DFT results

BaBr6Cs2Hg (No. 14) by r2SCAN+rVV10 => electrons per atom (filled shells, Cs 5p) 6.0, band centre from the valence band top (filled shells, Cs 5p) -6.53 eV, electrons per atom (filled shells, Ba 5p) 6.0, band centre from the valence band top (filled shells, Ba 5p) -11.16 eV, electrons per atom (filled shells, Hg 5d) 10, band centre from the valence band top (filled shells, Hg 5d) -5.22 eV
Mg2O3Sr (No. 71) by r2SCAN => electrons per atom (filled shells, O 2p) 5.5, band centre from the valence band top (filled shells, O 2p) -1.71 eV
CsTlUBr6 (P-31c) by r2SCAN+U => electrons per atom (filled shells, U 5f) 2.8, band centre from the valence band top (filled shells, U 5f) -0.76 eV, electrons per atom (filled shells, Br 4p) 5.4, band centre from the valence band top (filled shells, Br 4p) -1.82 eV
CO5Sb2 (No. 8) by r2SCAN+rVV10 => electrons per atom (filled shells, Sb 5s) 1.6, band centre from the valence band top (filled shells, Sb 5s) -5.77 eV, electrons per atom (filled shells, Sb 5p) 1.5, band centre from the valence band top (filled shells, Sb 5p) -3.66 eV, electrons per atom (filled shells, C 2p) 1.4, band centre from the valence band top (filled shells, C 2p) -6.66 eV
BaCa3Pd (No. 107) by r2SCAN+rVV10 => electrons per atom (filled shells, Ba 5p) 6.0, band centre from the Fermi level (filled shells, Ba 5p) -14.32 eV, electrons per atom (filled shells, Pd 4d) 9.7, band centre from the Fermi level (filled shells, Pd 4d) -3.18 eV
Cu3RuS4 (No. 121) by r2SCAN => electrons per atom (filled shells, Cu 3d) 9.6, band centre from the Fermi level (filled shells, Cu 3d) -2.70 eV, electrons per atom (filled shells, Ru 4d) 6.8, band centre from the Fermi level (filled shells, Ru 4d) -3.28 eV, electrons per atom (filled shells, S 3p) 4.7, band centre from the Fermi level (filled shells, S 3p) -4.42 eV
Ba4YMo3O12 (Immm) by r2SCAN+U => electrons per atom (filled shells, Ba 5p) 5.9, band centre from the valence band top (filled shells, Ba 5p) -12.26 eV, electrons per atom (filled shells, Y 4d) 1.3, band centre from the valence band top (filled shells, Y 4d) -4.00 eV, electrons per atom (filled shells, Mo 4d) 3.7, band centre from the valence band top (filled shells, Mo 4d) -4.31 eV
SrCaAu2Al2 (P-3m1) by r2SCAN => electrons per atom (filled shells, Au 5d) 9.7, band centre from the Fermi level (filled shells, Au 5d) -4.97 eV, electrons per atom (filled shells, Al 3p) 2.7, band centre from the Fermi level (filled shells, Al 3p) -2.13 eV
Sr3CrN3 (P63/m) by r2SCAN => electrons per atom (filled shells, Cr 3d) 4.5, band centre from the Fermi level (filled shells, Cr 3d) -3.95 eV, electrons per atom (filled shells, N 2p) 4.4, band centre from the Fermi level (filled shells, N 2p) -3.97 eV
C10H16Br3HgN (No. 2) by r2SCAN+rVV10 => electrons per atom (filled shells, C 2p) 3.0, band centre from the valence band top (filled shells, C 2p) -4.45 eV, electrons per atom (filled shells, Br 4p) 5.6, band centre from the valence band top (filled shells, Br 4p) -0.88 eV
C3H9Al3NO14P3 (No. 9) by r2SCAN+rVV10 => electrons per atom (filled shells, N 2p) 2.8, band centre from the valence band top (filled shells, N 2p) -3.82 eV, electrons per atom (filled shells, H 1s) 0.6, band centre from the valence band top (filled shells, H 1s) -4.89 eV, electrons per atom (filled shells, Al 3p) 0.7, band centre from the valence band top (filled shells, Al 3p) -5.40 eV
La6SbSe3Sn2 (No. 12) by r2SCAN+rVV10 => electrons per atom (filled shells, La 5d) 2.0, band centre from the Fermi level (filled shells, La 5d) -2.48 eV, electrons per atom (filled shells, La 4f) 0.1, band centre from the Fermi level (filled shells, La 4f) -1.80 eV, electrons per atom (filled shells, Sn 5s) 1.3, band centre from the Fermi level (filled shells, Sn 5s) -6.68 eV
C4H6N4O8 (No. 2) by r2SCAN+rVV10 => electrons per atom (filled shells, C 2p) 3.0, band centre from the valence band top (filled shells, C 2p) -4.33 eV, electrons per atom (filled shells, H 1s) 0.7, band centre from the valence band top (filled shells, H 1s) -4.66 eV, electrons per atom (filled shells, O 2p) 4.3, band centre from the valence band top (filled shells, O 2p) -2.64 eV
GaSc2Zn5 (No. 63) by r2SCAN => electrons per atom (filled shells, Ga 4p) 3.2, band centre from the Fermi level (filled shells, Ga 4p) -2.33 eV
SbTeU (No. 129) by r2SCAN+rVV10 => electrons per atom (filled shells, U 6d) 2.4, electrons per atom (filled shells, U 5f) 3.1, band centre from the Fermi level (filled shells, U 5f) -0.45 eV, electrons per atom (filled shells, Sb 5s) 1.6, band centre from the Fermi level (filled shells, Sb 5s) -9.32 eV, electrons per atom (filled shells, Sb 5p) 3.2
Al3PtV12 (No. 47) by r2SCAN => electrons per atom (filled shells, V 3d) 4.0, band centre from the Fermi level (filled shells, V 3d) -1.47 eV, electrons per atom (filled shells, Pt 5d) 8.7, band centre from the Fermi level (filled shells, Pt 5d) -4.92 eV, electrons per atom (filled shells, Al 3p) 2.6, band centre from the Fermi level (filled shells, Al 3p) -2.65 eV
Bi4Cu3O14V2 (No. 2) by r2SCAN => electrons per atom (filled shells, Bi 6s) 1.8, band centre from the valence band top (filled shells, Bi 6s) -8.91 eV, electrons per atom (filled shells, Bi 6p) 1.3, band centre from the valence band top (filled shells, Bi 6p) -4.26 eV, electrons per atom (filled shells, Cu 3d) 9.2, band centre from the valence band top (filled shells, Cu 3d) -2.36 eV
Hf2MnPt (No. 123) by r2SCAN => electrons per atom (filled shells, Hf 5d) 3.0, band centre from the Fermi level (filled shells, Hf 5d) -2.90 eV, electrons per atom (filled shells, Mn 3d) 6.0, band centre from the Fermi level (filled shells, Mn 3d) -1.60 eV, electrons per atom (filled shells, Pt 5d) 8.9, band centre from the Fermi level (filled shells, Pt 5d) -4.50 eV
IrScZn (No. 189) by r2SCAN => electrons per atom (filled shells, Sc 3d) 2.0, band centre from the Fermi level (filled shells, Sc 3d) -2.59 eV, electrons per atom (filled shells, Ir 5d) 8.3, band centre from the Fermi level (filled shells, Ir 5d) -2.78 eV, electrons per atom (filled shells, Zn 3d) 9.9, band centre from the Fermi level (filled shells, Zn 3d) -7.43 eV
F3Mg3N (No. 221) by r2SCAN => electrons per atom (filled shells, N 2p) 5.2, band centre from the valence band top (filled shells, N 2p) -0.55 eV, electrons per atom (filled shells, F 2p) 5.8, band centre from the valence band top (filled shells, F 2p) -5.35 eV
F2GeO4V2 (No. 62) by r2SCAN+U => electrons per atom (filled shells, O 2p) 5.0, band centre from the valence band top (filled shells, O 2p) -4.28 eV, electrons per atom (filled shells, F 2p) 5.6, band centre from the valence band top (filled shells, F 2p) -5.53 eV
La5Sn2Sb (I4/mcm) by r2SCAN => electrons per atom (filled shells, La 5d) 2.2, band centre from the Fermi level (filled shells, La 5d) -1.52 eV, electrons per atom (filled shells, La 4f) 0.1, band centre from the Fermi level (filled shells, La 4f) -1.22 eV, electrons per atom (filled shells, Sn 5s) 1.3, band centre from the Fermi level (filled shells, Sn 5s) -7.06 eV
CoGa2LaZn (No. 123) by r2SCAN => electrons per atom (filled shells, La 5d) 2.5, band centre from the Fermi level (filled shells, La 5d) -2.49 eV, electrons per atom (filled shells, La 4f) 0.1, band centre from the Fermi level (filled shells, La 4f) -1.93 eV, electrons per atom (filled shells, Co 3d) 8.0, band centre from the Fermi level (filled shells, Co 3d) -2.31 eV
Ca5N5Pa (No. 12) by r2SCAN => electrons per atom (filled shells, Pa 6d) 2.1, band centre from the valence band top (filled shells, Pa 6d) -2.21 eV, electrons per atom (filled shells, Pa 5f) 1.6, band centre from the valence band top (filled shells, Pa 5f) -1.07 eV, electrons per atom (filled shells, N 2p) 4.5, band centre from the valence band top (filled shells, N 2p) -1.36 eV
VRhGe (P4/nmm) by r2SCAN => electrons per atom (filled shells, Ge 4p) 2.9, band centre from the Fermi level (filled shells, Ge 4p) -4.30 eV
Ga4PtSc5 (No. 123) by r2SCAN => electrons per atom (filled shells, Sc 3d) 1.9, band centre from the Fermi level (filled shells, Sc 3d) -2.25 eV, electrons per atom (filled shells, Pt 5d) 9.0, band centre from the Fermi level (filled shells, Pt 5d) -3.92 eV, electrons per atom (filled shells, Ga 4s) 1.2, band centre from the Fermi level (filled shells, Ga 4s) -6.80 eV
AgF6Ni2 (No. 136) by r2SCAN+U => electrons per atom (filled shells, Ag 4d) 9.3, band centre from the valence band top (filled shells, Ag 4d) -2.43 eV, electrons per atom (filled shells, Ni 3d) 8.1, band centre from the valence band top (filled shells, Ni 3d) -2.29 eV, electrons per atom (filled shells, F 2p) 5.7, band centre from the valence band top (filled shells, F 2p) -3.66 eV
AuTi (No. 123) by r2SCAN => electrons per atom (filled shells, Ti 3d) 2.9, band centre from the Fermi level (filled shells, Ti 3d) -1.70 eV, electrons per atom (filled shells, Au 5d) 9.6, band centre from the Fermi level (filled shells, Au 5d) -5.25 eV
Cl6MgPuRb (No. 163) by r2SCAN+U => electrons per atom (filled shells, Rb 4p) 6.0, band centre from the valence band top (filled shells, Rb 4p) -9.95 eV, electrons per atom (filled shells, Pu 6d) 1.7, electrons per atom (filled shells, Pu 5f) 5.2, band centre from the valence band top (filled shells, Pu 5f) -0.57 eV, electrons per atom (filled shells, Cl 3p) 5.6
V2CoB2 (P4/mbm) by r2SCAN => electrons per atom (filled shells, V 3d) 3.9, band centre from the Fermi level (filled shells, V 3d) -2.75 eV, electrons per atom (filled shells, Co 3d) 7.6, band centre from the Fermi level (filled shells, Co 3d) -3.17 eV, electrons per atom (filled shells, B 2p) 2.7, band centre from the Fermi level (filled shells, B 2p) -4.39 eV
Nb2NiRuSn2 (No. 122) by r2SCAN => electrons per atom (filled shells, Nb 4d) 4.2, band centre from the valence band top (filled shells, Nb 4d) -2.13 eV, electrons per atom (filled shells, Ni 3d) 8.8, band centre from the valence band top (filled shells, Ni 3d) -2.46 eV, electrons per atom (filled shells, Ru 4d) 7.4, band centre from the valence band top (filled shells, Ru 4d) -2.44 eV
Zr2TiNi2 (P4/mbm) by r2SCAN => electrons per atom (filled shells, Zr 4d) 3.3, band centre from the Fermi level (filled shells, Zr 4d) -2.14 eV, electrons per atom (filled shells, Ti 3d) 2.7, band centre from the Fermi level (filled shells, Ti 3d) -1.29 eV, electrons per atom (filled shells, Ni 3d) 8.8, band centre from the Fermi level (filled shells, Ni 3d) -2.41 eV